Computed values

formula  symmetry  case  method  remark  result
orthorhombic NiMn2Se5  Cmcm  -  r2SCAN+rVV10  -  magnitude of e²qQ/h at the Mn site 11.2 MHz; highest Mn NQR frequency 3.28 MHz
orthorhombic Cs2P3  Fmmm  free holes  r2SCAN+SOC  The undoped crystal's own electrons and holes change the coefficient by 10 μV/K or more up to 10¹⁸ per cm³ at 900 K, and the second set's often at heavier doping and lower temperature too. Those values hang on the gap, and on giving electrons and holes the same relaxation time. r2SCAN usually makes a gap too narrow. HSE06 gives these bands a gap of 1.37 eV  thermopower S with 1e+18 carriers/cm³ at 300 K 494 uV/K; thermopower S with 1e+19 carriers/cm³ at 300 K 298 uV/K; thermopower S with 1e+20 carriers/cm³ at 300 K 125 uV/K; thermopower S with 1e+21 carriers/cm³ at 300 K 47 uV/K
Ba4SbAsO  Cmcm  -  r2SCAN+rVV10  -  C11 76.3 GPa; C12 24.9 GPa; C13 27.0 GPa; C22 65.1 GPa; C23 22.0 GPa; C33 76.0 GPa
BaAcO2Br  I4mm  -  r2SCAN+rVV10  -  average QTAIM charge of Ba 1.50 e; average QTAIM charge of Ac 2.17 e; average QTAIM charge of O -1.42 e; average QTAIM charge of Br -0.83 e
Gd3BiO3  C2/m  -  r2SCAN meta-GGA  -  formation energy relative to the convex hull 8 meV atom⁻¹; atomization energy per atom 6.23 eV/atom; ρ 8.81 g/cm³; formation enthalpy with spin-orbit coupling -2.953 eV/atom
Y3Se2  R-3m  neutral Y vacancy (3-fold site), 35-atom cell, Y-rich  GGA-PBEsol  -  ΔE_f 2.1 eV
trigonal CsAgSnF6  P312  -  r2SCAN shifted to the HSE06 gap  -  ordinary-ray index of refraction at a wavelength of 589 nm 1.43; refractive index along the c axis at 589 nm 1.42
tetragonal Ti2CrNiIr2Al2  P-4m2  -  r2SCAN meta-GGA  -  density of states at the Fermi level with spin-orbit coupling 0.50 per eV per atom; cohesive energy E_c including the spin-orbit interaction 5.46 eV/atom
PbCd3SSe3  Pmm2  Sb substituting for Pb, 1 in 4  HSE06 hybrid DFT  doubtful: it includes the strain energy of another functional's geometry  ΔE_sub 1.4 eV
orthorhombic Ca2Ir2B  Immm  -  r2SCAN meta-GGA  -  avg. Im ε_inter for λ from 800 to 2500 nm 17
orthorhombic BaCrPu2N4  Cmcm  -  r2SCAN meta-GGA  -  first-neighbor distance r(Cr–N) 1.86 Å; first-neighbor distance r(Pu–N) 2.33 Å; first-neighbor distance r(Ba–N) 2.95 Å
tetragonal Cu4As  I4/m  -  SOGGA11  -  lowest ω_opt(Γ) (< 0 if imaginary) 106.7 cm-1